Simulation summary

Calculations on Sr₂CdO₃ [Immm, no. 71] with hybrid DFT (HSE06) yield a volume of the unit cell of 187.5 Å³, a number of formula units Z of 2 and a volume per atom of 15.62 Å³. With DFT (r2SCAN), we obtain for SrAu₄S₃ [I4/m, no. 87] a volume of the unit cell (64 atoms) of 1729 Å³. Calculations on HfTaN₂ [P4/nmm, no. 129] with PET-MAD-S 1.6 (machine-learned potential) yield a unit-cell volume of 89.02 Å³ and a number of formula units Z of 2. Calculations on gallium arsenide with GFN1-xTB (tight binding) yield a volume of the conventional unit cell (8 atoms) of 192.8 Å³. With DFT-PBE, we obtain for Zn2STe [R3m] a conventional cell volume (hexagonal axes) of 297.2 Å³ and a number of formula units Z of 3. Calculations on Si₃GeSn₂ [I-4m2, no. 119] with DFT-PBEsol yield a unit cell volume of 300.2 Å³, a number of atoms in the cell of 12 and a volume per atom of 25.02 Å³. Calculations on HfSi3S8 [P21] with r2SCAN+rVV10 yield a unit cell volume of 1670 Å³ and a number of atoms in the cell of 72. With DFT (r2SCAN), we obtain for SrSc₆Hf₇N₁₄ [R-3, no. 148] a unit cell volume (hexagonal axes, 84 atoms) of 996.2 Å³. With DFT (r2SCAN), we obtain for NiCuAl₃ [P3m1, no. 156] a unit cell volume (5 atoms) of 69.95 Å³. Calculations on MgAuF6 [C2/c] with DFT (r2SCAN) yield a unit cell volume of 398.7 Å³ and a number of formula units Z of 4. With r2SCAN+SOC, we obtain for PtRh₂Zn [Cmmm, no. 65] a cell volume (Z = 2) of 112.3 Å³. Calculations on KCaBi [P4/nmm] with hybrid DFT (HSE06) yield a unit cell volume of 247.0 Å³, a number of atoms in the cell of 6 and a volume per atom of 41.17 Å³. Calculations on CaNiSi₂O₆ [C2/c, no. 15] with DFT (r2SCAN) yield a volume of the conventional unit cell of 436.0 Å³ and a number of formula units Z of 4. With DFT (r2SCAN), we obtain for CuHfVO₅ [Cmc2₁, no. 36] a volume of the conventional unit cell of 385.9 Å³ and a number of formula units Z of 4. With SevenNet-0 (machine-learned potential), we obtain for L10 NiFe [P4/mmm, no. 123] a conventional cell volume of 22.60 Å³, a number of atoms in the cell of 2 and a volume per atom of 11.30 Å³. With r2SCAN+U+rVV10, we obtain for Mn(OH)Cl [Pnma, no. 62] a cell volume V of 224.8 Å³, a number of formula units Z of 4 and a volume per atom of 14.05 Å³.